Calculated properties

Formula, Symmetry, System, Method, Remark, Result, experiment
Mo3RuCN, Imm2, +0.5% uniaxial strain along [100], r²SCAN, "doubtful: the average over energy may be far from the value at the Fermi level itself, and can even change the other way", DOS within ~0.2 eV of EF 0.646 states/eV per atom, -
InGe, "Fd-3m, No. 227", -, r²SCAN, -, DOS within ~0.2 eV of EF 0.510 states/eV per atom, -
Mn3Ir4Ga, Pmmm, -2.4% biaxial strain in the (001) plane, TASK, -, DOS within ~0.2 eV of EF 0.601 states/eV per atom; spin polarisation near the Fermi level 38.69 %; highest spin magnetic moment among all atomic sites 3.747 μB, -
Ta3NbN4, Imm2, "(100) surface, 5.9 Å film", r²SCAN, -, DOS within ~0.2 eV of EF 0.575 states/eV per atom, -
fcc iron, -, "ε_[110] = -1%, uniaxial", AM05, -, DOS within ~0.2 eV of EF 1.160 states/eV per atom; average band velocity magnitude at EF 3.247 10⁵ m/s; spin polarisation near the Fermi level -3.02 %; highest spin magnetic moment among all atomic sites 2.334 μB; total energy per atom referenced to zero strain -31.04 meV/atom; stress along the uniaxial loading direction (positive for tension) 11.83 GPa, "unstrained Fe (γ, Fm-3m): ordered moment 0.7 μB (for Fe, neutron diffraction)"
SrPdAl3, "I4mm, No. 107", -, r2SCAN+rVV10, -, DOS within ~0.2 eV of EF 0.416 states/eV per atom, -
TaPdGe, "P6_3mc, No. 186", -, MS2, -, DOS within ~0.2 eV of EF 0.629 states/eV per atom, -
BaLaCu2As2, P-3m1, -, GGA-PBEsol, -, DOS within ~0.2 eV of EF 0.612 states/eV per atom; VRH shear modulus G 45.21 GPa; E_Hill 113.1 GPa; c11 152.7 GPa; c12 50.17 GPa; c13 42.28 GPa, -
LuGeTeO6, "P312, No. 149", fixed LaGeTeO6 cell, SOGGA11, "doubtful: the average over energy may be far from the value at the Fermi level itself, and can even change the other way", DOS within ~0.2 eV of EF 0.532 states/eV per atom, -
TaCo2, "C2/m, No. 12", -, GGA-PBEsol, -, DOS within ~0.2 eV of EF 0.843 states/eV per atom; spin polarisation near the Fermi level -13.89 %; VRH shear modulus G 107.4 GPa; E_Hill 282.7 GPa; highest spin magnetic moment among all atomic sites 0.247 μB; VRH Poisson's ratio 0.316, -
diplatinum silicide (Pt2Si), "Fm-3m, No. 225", -, optB86b-vdW, -, DOS within ~0.2 eV of EF 0.594 states/eV per atom; average band velocity magnitude at EF 5.023 10⁵ m/s, -
BaPtInSn2, "Imm2, No. 44", -, optB88-vdW, -, DOS within ~0.2 eV of EF 0.432 states/eV per atom, -